* ordered Cs0.5Na0.5MgAs [P4mm, No. 99], with the lattice vectors of CsNaMg2P2: M05-2X calculated band-gap energy 3.49 eV
* Sr2SbH [P4/nmm, No. 129]: r2SCAN+rVV10 calculated band-gap energy 1.20 eV
* Ba2SrGe6 [Immm, No. 71]: HSE06 hybrid DFT calculated band-gap energy 0.00 eV
* TiMnO4 [P2_1/c, No. 14]: HSE06 hybrid DFT calculated band-gap energy 2.09 eV
* PrDyS3 [Pnma, No. 62]: HSE06 hybrid DFT (remark: 4f levels left out) calculated band-gap energy 1.49 eV
* Rb3Tl3ZnF8 [R-3m, No. 166]: HSE06 hybrid DFT calculated band-gap energy 4.79 eV
* RhPtCuAl6 [P4mm, No. 99]: HSE12s calculated band-gap energy 0.00 eV
* Fe14CoAl [Cmmm, No. 65]: r2SCAN meta-GGA calculated band-gap energy 0.00 eV
* GaPSiTe [P3m1, No. 156]: rev-vdW-DF2 calculated band-gap energy 0.00 eV
* Ti3InB [Pm-3m, No. 221]: WC calculated band-gap energy 0.00 eV
* Ca2CdO2Cl2 [C2/m, No. 12]: HSE06 hybrid DFT calculated band-gap energy 4.88 eV
* Rb2PaWO6 [Fm-3m, No. 225]: r2SCAN meta-GGA calculated band-gap energy 0.00 eV